SbOF in P2_1/c, monoclinic / r²SCAN+rVV10 / magnetic moment 0.00 μB per formula unit
LiGeTe2 in R-3m, rhombohedral / r²SCAN+rVV10 / magnetic moment 0.00 μB per formula unit
CrO in P-62m, hexagonal / PBEsol (remark: not the ground state) / magnetic moment 2.14 μB per formula unit
Ni4SiGeO8 in F-43m, cubic / PBE (remark: another spin order may be lower) / magnetic moment 8.00 μB per formula unit
La4Os6O19 in I23, cubic / PBEsol / magnetic moment 0.00 μB per formula unit
KGeVTe3 in P2_1/m, monoclinic / r²SCAN+rVV10 / magnetic moment 2.00 μB per formula unit
Rb2PuBr4Cl2 in C2/m, monoclinic / r²SCAN+rVV10 / magnetic moment 0.00 μB per formula unit
Na2Cd3Se2S4 in C2, monoclinic / r²SCAN+rVV10 / magnetic moment 0.00 μB per formula unit
Cr(BF4)Cl in C2/m, monoclinic / r²SCAN+U+rVV10 / magnetic moment 0.00 μB per formula unit
Cs2GdCl5 in Cmcm / r²SCAN+rVV10 (remark: the magnetic order is undecided) / magnetic moment 0.00 μB per formula unit
Hg3HfS2Cl6 in P2_1/c, monoclinic / r²SCAN+rVV10 / magnetic moment 0.00 μB per formula unit
Ti7Rh10Ga3 in C2/m, monoclinic / r2SCAN / magnetic moment 0.00 μB per formula unit
LiCrTe2 in R-3m, rhombohedral / r²SCAN+rVV10 / magnetic moment 0.00 μB per formula unit
Mn2PCl in R-3m / PBEsol (remark: not the ground state) / magnetic moment 5.73 μB per formula unit
LiNiF3 in R-3 / r²SCAN+U (remark: the magnetic order is undecided) / magnetic moment 2.0 μB per formula unit
Hf3NiGe3 in C2/m, monoclinic / r2SCAN / magnetic moment 0.00 μB per formula unit
BaLa2TiS5 in I4/mcm, tetragonal / PBE / magnetic moment 0.00 μB per formula unit
CoCuAl in P21/m / TM (remark: another spin order may be lower) / magnetic moment 1.54 μB per formula unit
Hf5CuSb3 in P6_3/mcm, hexagonal / r2SCAN / magnetic moment 0.00 μB per formula unit
LiNd2AgSb4 in P-4m2, tetragonal / PBE (remark: another spin order may be lower) / magnetic moment 6.29 μB per formula unit
TiCr2NbO8 in C222, orthorhombic / SOGGA (remark: another spin order may be lower) / magnetic moment 5.00 μB per formula unit
TeSe2 in C2, monoclinic / optB86b-vdW / magnetic moment 0.00 μB per formula unit
AgPtCrF6 in P31c, trigonal / PBE+U / magnetic moment 0.00 μB per formula unit
NaBaZnAlSe4 in P4/nbm, tetragonal / r²SCAN+rVV10 / magnetic moment 0.00 μB per formula unit
Cs2AgCuBr6 in Fm-3m / r²SCAN+rVV10 / magnetic moment 0.00 μB per formula unit
TlTe4 in I4/mmm, tetragonal / r²SCAN+rVV10 / magnetic moment 0.00 μB per formula unit
NiAs2O6 in P-31m, trigonal / r²SCAN+U / magnetic moment 0.00 μB per formula unit
BaLuCuFeO5 in P4mm, tetragonal / r2SCAN / magnetic moment 0.00 μB per formula unit
RbCa2Y3In2Te8 in C2/m, monoclinic / r2SCAN / magnetic moment 0.00 μB per formula unit
V11Co2Rh3 in P-4m2, tetragonal / r2SCAN / magnetic moment 2.44 μB per formula unit
SnCoZr2Ge3 in Cmcm / PBE / magnetic moment 0.00 μB per formula unit
Sr2NiTaO6 in Fm-3m, cubic / PBEsol / magnetic moment 1.0 μB per formula unit